titanium vanadium oxide (TiV<sub>2</sub>O<sub>6</sub>) (space group P4<sub>2</sub>/m), gap: HSE06, wavelength: 248, period: 100, width: 30, height: 150
functional: Meep, on r²SCAN+U with the gap of HSE06
wire-grid extinction ratio at 248 nm: 34.9 dB
wire-grid transmittance at 248 nm: 37 %

barium nickel iodide (Ba<sub>2</sub>Ni<sub>2</sub>I) (space group R-3m)
functional: Meep, on r²SCAN
wire-grid extinction ratio at 248 nm: 13.9 dB
wire-grid transmittance at 248 nm: 51 %